First-principles data

trigonal Ti3TeS5 (space group No. 156) | r2SCAN+rVV10 | density: 3.87 g/cm³ | energy above competing phases: 35 meV/atom | cohesive energy: 5.03 eV/atom | states at Fermi level: 0.24 per eV per atom
glassy O66.67Ti33.33, Cu incorporated on the Ti site (Cu_{Ti}), mean over sites | HSE06 (remark: this method failed its lab check; a learned potential made the glass) | transition level above valence band (-1/-2): 1.29 eV | transition level below conduction band (-1/-2): 2.95 eV | transition level above valence band (-2/-3): 3.59 eV | transition level below conduction band (-2/-3): 0.65 eV